Calculated properties

## InIr3Mg2Ru3Sn3 (Imm2, No. 44)
r²SCAN+SOC results
unit cell volume: 381.1 Å³
number of formula units Z: 2

## Ge3Zr5 (P6_3/mcm, No. 193)
BLYP results
cell volume V (16 atoms): 332.8 Å³

## C14H18Ag2Cl4N2 (C2/m, No. 12)
r²SCAN+D3(BJ) results
unit cell volume (80 atoms): 884.2 Å³

## Ca2SnS4 (Cmmm)
r²SCAN+rVV10 results
unit cell volume: 348.6 Å³
number of atoms in the cell: 14
volume per atom: 24.90 Å³